zirconium titanium vanadium carbide (Zr3TiV2C6) (space group P3m1, #156)
functional: PET-OMAD-S (machine-learned potential)
cell volume: 130.1 Å³
number of atoms in the cell: 12

intermetallic TiV5 (space group C2/m, #12)
functional: r2SCAN
cell volume: 166.3 Å³
number of formula units Z: 2
volume per atom: 13.86 Å³

strontium lead platinum fluoride (SrPbPt2F12) (space group R-3m, #166)
functional: SevenNet-0 (machine-learned potential)
cell volume (hexagonal axes, Z = 3): 680.5 Å³

intermetallic Zr2Pt2GaAl (space group P-6m2, #187)
functional: r2SCAN
cell volume (6 atoms): 103.2 Å³

Ga2HfS4 (space group P3m1)
functional: r²SCAN+rVV10
cell volume (Z = 1): 155.0 Å³

LuIn2Al (space group P4/mmm)
functional: PW91
cell volume (4 atoms): 90.02 Å³

hafnium tin oxide (HfSnO4) (space group P-4m2, #115)
functional: PBEsol
cell volume (Z = 1): 67.21 Å³

sodium gallium iodide (Na4GaI5) (space group C2/m, #12)
functional: PBEsol
cell volume: 661.8 Å³
number of atoms in the cell: 20

Ti4CuAl (space group P4/mmm)
functional: MACE-MPA-0 (machine-learned potential)
cell volume: 96.16 Å³
number of atoms in the cell: 6
volume per atom: 16.03 Å³

cesium barium germanide (Cs2BaGe4) (space group I-42m, #121)
functional: r2SCAN
cell volume (Z = 2): 561.1 Å³
volume per atom: 40.08 Å³

RbScCdF6 (space group P312)
functional: r²SCANh
cell volume (9 atoms): 168.0 Å³

intermetallic NbVCu8 (space group Cmmm, #65)
functional: r2SCAN
cell volume (Z = 2): 245.8 Å³

intermetallic W5AuBi (space group P3m1, #156)
functional: r2SCAN
cell volume (77 atoms): 1443 Å³

O3-NaScO2
functional: PBEsol
cell volume (hexagonal axes): 139.1 Å³
number of atoms in the cell: 12

iron bismuth arsenide (Fe10Bi4As) (space group R-3m, #166)
functional: PBE
cell volume (hexagonal axes, Z = 3): 814.5 Å³

ZrTiCr2Ge2 (space group P-62m)
functional: r2SCAN
cell volume (18 atoms): 288.4 Å³

MgLi2SiSeS3 (space group Cm, #8)
functional: PET-OMat-S (machine-learned potential)
cell volume (Z = 2): 338.6 Å³

BeGeB22As24 (space group P-42m, #111)
functional: r²SCAN+rVV10
cell volume (Z = 1): 674.4 Å³

paratellurite (TeO2)
functional: PBEsol
cell volume (12 atoms): 176.1 Å³
volume per atom: 14.67 Å³

barium zinc tin oxide (Ba6ZnSnO2) (space group Amm2, #38)
functional: r2SCAN
cell volume (Z = 2): 666.4 Å³

Fe (space group Fm-3m, #225)
functional: optB86b-vdW
remark: doubtful
cell volume: 40.16 Å³
number of atoms in the cell: 4
volume per atom: 10.04 Å³

SrB2S4 (space group R-3, #148)
functional: r2SCAN
cell volume (hexagonal axes, 63 atoms): 1424 Å³

intermetallic Y3In4Al2 (space group C2/m, #12)
functional: optPBE-vdW
cell volume (Z = 2): 434.1 Å³
volume per atom: 24.12 Å³

palladium platinum selenide (Pd2Pt2Se) (space group Cmcm, #63)
functional: r2SCAN
cell volume: 355.4 Å³
number of formula units Z: 4